Calculations on Rb4Te3Se (Pm) (+3% biaxial strain in the (001) plane, other dimensions held) with DFT-PBEsol yield a mh* (harmonic average over directions) of 0.631 m_e, an energy difference ΔE with respect to the unstrained lattice of 6.246 meV atom⁻¹ and a half-trace of the in-plane stress tensor (compression negative) of 0.842 GPa.